Calculated properties

compound; symmetry; method; remark; result
tetragonal Tl2FeGaSe4; P-4m2, tetragonal; r²SCAN+rVV10; -; "unit-cell volume (8 atoms) 203.0 Å³; volume per atom 25.38 Å³"
tetragonal Ni2Co3; I4/mmm, tetragonal; LDA; -; "volume of the unit cell (Z = 2) 102.0 Å³; volume per atom 10.20 Å³"
CaBe2Si2O7; Pmn21; r2SCAN; -; volume of the conventional unit cell (24 atoms) 251.8 Å³
monoclinic LaBi3Mo4N12; C2, monoclinic; PET-OMAD-S (machine-learned potential); -; "cell volume 640.7 Å³; number of formula units Z 2"
monoclinic SnIrS; P2_1/c, monoclinic; r2SCAN; -; conventional cell volume (12 atoms) 228.1 Å³
silicon-I; -; PET-OMat-S (machine-learned potential); -; "unit cell volume 163.4 Å³; number of atoms in the cell 8; volume per atom 20.42 Å³"
rhombohedral YInS2; R-3m, rhombohedral; r²SCAN+rVV10; -; "unit cell volume (hexagonal axes) 303.6 Å³; number of atoms in the cell 12; volume per atom 25.30 Å³"
rhombohedral Rh4Pd3PtO8; R-3m, rhombohedral; MACE-MPA-0 (machine-learned potential); -; "volume of the conventional unit cell (hexagonal axes, Z = 3) 603.3 Å³; volume per atom 12.57 Å³"
Sc2InAlGaN5; Cm; PBEsol; -; "cell volume V 211.5 Å³; number of atoms in the cell 20; volume per atom 10.57 Å³"
rhombohedral CdAlSbS; R3m, rhombohedral; LDA; -; conventional cell volume (hexagonal axes, Z = 3) 310.9 Å³
AlB2-type yttrium diboride; -; LDA; -; "unit cell volume 34.77 Å³; number of formula units Z 1"
Rh6Pt; C2/m; MACE-MPA-0 (machine-learned potential); -; "cell volume V 200.4 Å³; number of formula units Z 2; volume per atom 14.32 Å³"
tetragonal Li2TlI3; P-4m2, tetragonal; HSE06; -; "unit cell volume 209.3 Å³; number of atoms in the cell 6"
orthorhombic Ca2Co2AgAuGe4; C222, orthorhombic; r2SCAN; "not the ground state; doubtful"; unit cell volume (Z = 2) 370.3 Å³
β-molybdenum digermanide; -; MS2; -; "unit-cell volume 89.22 Å³; number of formula units Z 2"
monoclinic ZrSn2S6; C2/m, monoclinic; r²SCAN+D3(BJ); -; "cell volume 414.5 Å³; number of formula units Z 2; volume per atom 23.03 Å³"
NbP; Fm-3m; LDA; -; "unit-cell volume 124.5 Å³; number of atoms in the cell 8"
cubic Rh (rhodium); Fm-3m, cubic; PBE; -; unit-cell volume (4 atoms) 56.19 Å³
cubic PbB6 (lead hexaboride); Pm-3m, cubic; r2SCAN; -; "unit cell volume 74.69 Å³; number of formula units Z 1; volume per atom 10.67 Å³"
tetragonal CoPtNi; P4/nmm, tetragonal; EAM (force field); -; "unit cell volume 72.13 Å³; number of formula units Z 2"
monoclinic Al3BN2As2; Cm, monoclinic; SG4; -; "cell volume V (Z = 2) 220.8 Å³; volume per atom 13.80 Å³"
CrReNi8; P4/m; r2SCAN; -; "cell volume V (Z = 1) 108.3 Å³; volume per atom 10.83 Å³"
orthorhombic Cs2RuO4 (cesium ruthenate); Pnma, orthorhombic; r2SCAN; -; "unit cell volume (Z = 4) 635.0 Å³; volume per atom 22.68 Å³"
SrPdAgGe2; F222; HSE06; -; "unit cell volume 413.4 Å³; number of formula units Z 4"